Simulation summary

When MgGa2GeN4 [I-42m] is calculated with GGA-PBEsol, the volume of the conventional unit cell (Z = 2) is 184.9 Å³.